Calculated properties

Compound; Space group; Method; Result
Li2IrPt; P-6m2; r2SCAN+rVV10; "volume of the unit cell (4 atoms) 53.08 Å³; volume per atom 13.27 Å³"
L10 MnGa; P4/mmm, #123; r²SCAN; "cell volume 28.32 Å³; number of formula units Z 1; volume per atom 14.16 Å³"
SrCa4MgO6; C2/m; HSE06; "unit cell volume 328.9 Å³; number of formula units Z 2"
Ru9Rh; P-6m2; GFN1-xTB (tight binding); volume of the conventional unit cell (Z = 1) 141.0 Å³
hexagonal Sc2TiB6; P6/mmm, #191; LDA; cell volume (9 atoms) 81.59 Å³
Sb(TeO3)Cl; Pnma; r2SCAN+rVV10; unit cell volume (Z = 4) 434.9 Å³
tetragonal Ca2CuNiN2; P42/mnm, #136; r²SCAN; "unit cell volume 178.8 Å³; number of formula units Z 2"
AgMnO2; C2/m; r2SCAN+U+rVV10; "unit cell volume 99.28 Å³; number of atoms in the cell 8"
tetragonal KAgPo; P4/nmm, #129; PET-MAD-S 1.6 (machine-learned potential); "volume of the unit cell 194.9 Å³; number of atoms in the cell 6; volume per atom 32.48 Å³"
cubic NiHg4; Im-3m, #229; PET-OMat-S (machine-learned potential); "volume of the conventional unit cell 237.4 Å³; number of atoms in the cell 10; volume per atom 23.74 Å³"
tetragonal In; I4/mmm, #139; optB88-vdW; "unit cell volume 55.34 Å³; number of atoms in the cell 2"
GeSi4C5; I-4; PBEsol; "cell volume V 212.9 Å³; number of formula units Z 2"
Ag4CuI5; P4/n; r2SCAN+rVV10; "unit cell volume (20 atoms) 607.2 Å³; volume per atom 30.36 Å³"
Ca2Nb2O7; C2/m; HSE06; "unit cell volume 351.9 Å³; number of atoms in the cell 22; volume per atom 16.00 Å³"
Sn2GeSi; Pmm2; MACE-MPA-0 (machine-learned potential); conventional cell volume (4 atoms) 112.1 Å³
rhombohedral AgAsSe2; R-3m, #166; PBE+D3; "conventional cell volume (hexagonal axes) 249.7 Å³; number of atoms in the cell 12"